Crystal & Space group & Theory & Result \\
\hline
ordered HgTe0.75Se0.25 & Pm, no. 6 & HSE06+D3(BJ) & harmonic mean of the directional hole effective masses 0.161 m0; energy of mixing ΔE_mix (reference states: HgSe and HgTe, both in space group Pnma) 6.306 meV per atom \\
InGaAlAs3 & Cm & r2SCAN & harmonic mean of the directional hole effective masses 0.161 m0 \\